Simulation summary

At the PBEsol level, Ge₃Sn (P-4m2) shows a unit cell volume of 102.7 Å³, a number of atoms in the cell of 4 and a volume per atom of 25.66 Å³.
At the r2SCAN level, GeSn₃O₈ (C2/m) shows a cell volume V of 273.7 Å³, a number of formula units Z of 2 and a volume per atom of 11.40 Å³.